Computed values

Crystal; Symmetry; Case; Functional; Remark; Result
Bi₂TeO₆; P2₁/c; O interstitial (Oᵢ), at the chemical potentials of the host's decomposition phases; r2SCAN with HSE06 band edges; -; "ΔE_f(q = +2) with the Fermi energy at the VBM -0.96 eV; ΔE_f(q = +1) with the Fermi energy at the VBM -0.17 eV; ΔE_f(q = 0) with the Fermi energy at the VBM 1.42 eV; ΔE_f(q = -2) with the Fermi energy at the VBM 6.39 eV"
uranium monoantimonide; R-3m; -; r2SCAN+rVV10; -; "Im ε_inter at ħω = 0.5 eV 23; Im ε_inter at ħω = 0.75 eV 18; Im ε_inter at ħω = 1 eV 14; Im ε_inter at ħω = 1.25 eV 12; Im ε_inter at ħω = 1.5 eV 11; Im ε_inter at ħω = 2 eV 10"
rubidium zirconium selenide Rb₃ZrSe₃; C2/m; -; r2SCAN+rVV10 shifted to the HSE06 gap; -; "static refractive index n(0) 2.13; high-frequency dielectric constant ε_∞ 4.55; 589 nm refractive index 2.23; long-wavelength birefringence 0.212; birefringence Δn at 589 nm 0.423; direct absorption onset at α = 1 μm⁻¹ 1.34 eV"
thortveitite-type In₂Si₂O₇ (010) contacted by orthorhombic Zr₃AlN (010); -; -; r2SCAN+rVV10 with HSE06 band edges; this method failed a lab check: a barrier's change between two metals on one substrate; "E_c − E_F at the interface 0.30 eV; E_F − E_v at the interface 4.48 eV"
cerium nickel silicide CeNi₄Si; Cmmm; -; r²SCAN; -; heat of formation -0.56 eV per atom
silver magnesium aluminum sulfide AgMg₂AlS₄; I-42m; -; r²SCAN; signs depend on the cell's orientation; "electronic contribution to the Pockels coefficient r63 0.30 pm/V; electronic contribution to the Pockels coefficient r41 0.32 pm/V"
AgSbSeS; P4/mmm; -; r²SCAN; -; "silver electric field gradient (V_zz) 1.69 ×10²¹ V/m²; Ag quadrupolar asymmetry parameter η_Q 0.00; antimony electric field gradient (V_zz) -7.37 ×10²¹ V/m²; Sb quadrupolar asymmetry parameter η_Q 0.00; absolute value of eQV_zz/h at the antimony nucleus 96.8 MHz; maximum antimony nuclear quadrupole resonance (NQR) frequency 29.0 MHz"
YCuTh2O5S; P4/nmm; -; r²SCAN; -; "D_calc 8.11 g cm⁻³; signed distance to the hull of all other phases (positive above) 30 meV/atom; cohesive energy 7.09 eV per atom"
La₃Fe₂Cr₂CmO₁₂; Pmm2; -; r2SCAN+U shifted to the HSE06 gap; -; "static refractive index n(0) 2.24; high-frequency dielectric constant ε_∞ 5.03; 589 nm refractive index 2.31; long-wavelength birefringence 0.049; birefringence Δn at 589 nm 0.052; ν_d 24"
calcium copper oxide CaCu₂O₃; C2/c; -; r2SCANh; -; mean atomic volume 11.5 Å³ per atom
CsMnS3; P-1; at 300 K; r2SCAN+rVV10; -; "median mean free path of heat-carrying phonons 6.4 nm; v_median of heat-carrying phonons 1.6 km s⁻¹; thermal-conductivity-weighted median phonon lifetime 3.9 ps"
Ti-Nb-Ga compound Ti₃Nb₂Ga₂; R-3m; -; r²SCAN; -; "Im ε_inter at ħω = 0.5 eV 62; Im ε_inter at ħω = 0.75 eV 43; Im ε_inter at ħω = 1 eV 31; Im ε_inter at ħω = 1.25 eV 35; Im ε_inter at ħω = 1.5 eV 30; Im ε_inter at ħω = 2 eV 26"
Sr₄CoSbO₈; Cmmm; 121Sb Mössbauer spectrum; r²SCAN; -; "Sb Mössbauer shift δ (w.r.t. InSb) 8.16 mm/s; e²qQ for Sb -0.24 mm/s; antimony electric field gradient (V_zz) 0.54 ×10²¹ V/m²; Sb quadrupolar asymmetry parameter η_Q 0.36"
Fe-Ni-Pt compound Fe₂NiPt₃; Cmmm; -; PBEsol; -; ρ(300 K) 4.9 μΩ cm
copper iron chromium oxide CuFeCr₂O₇; P1; -; r2SCAN with spin–orbit coupling; -; "orbital magnetic moment of copper with spins along [0.98 1 −0.89] 0.028 Bohr magnetons; orbital magnetic moment of iron with spins along [0.98 1 −0.89] 0.020 Bohr magnetons; orbital magnetic moment of copper with spins along [0.66 0.68 1] 0.042 Bohr magnetons; orbital magnetic moment of iron with spins along [0.66 0.68 1] 0.019 Bohr magnetons"
Tl2(BF4)F4; C222; -; r²SCAN; -; heat of formation -2.34 eV per atom
La₃Pt₂Si₂N₃; I4/mmm; -; r²SCAN; -; K_0 151 GPa
HoCu3Mn4O12; Im-3; -; r2SCAN+U; -; "bare intraband plasma frequency ħω_p 2.06 eV; solar absorptance of an opaque sample 75 %; luminous transmittance of a 10 nm thick film 67 %; mean ε2 over 800–2500 nm (interband only, no Drude term) 1.9"
V-Ag-Ga compound VAgGa; P4/nmm; -; r²SCAN; -; product of resistivity and electron mean free path along the least favourable axis 420 ×10⁻¹⁶ Ω m²
Zr-Cu-Zn compound ZrCu₂Zn; Fm-3m; -; r²SCAN; -; "G 50 GPa; Young's modulus E 133 GPa"
InAl4BAs6; P3m1; Ge substituting for As (site 4 of 6), 1 in 24; LDA; doubtful: it includes the strain energy of another functional's geometry; substitutional energy 1.29 eV
CeCr(PO4)2; P-3; -; r2SCAN+U; -; calculated lowest direct bandgap 2.00 eV
Mg4Pt2In5; P2/m; -; r²SCAN; -; "absorption cross section per unit volume of a small sphere in water from 400 to 700 nm 11 μm²/μm³; absorption cross section per unit volume of a small sphere in water from 700 to 1350 nm 2.0 μm²/μm³"
amorphous Sb34Se37S29; -; -; r2SCAN+rVV10; -; "material density 4.624 g cm⁻³; average nearest-neighbor bond length 2.553 Å"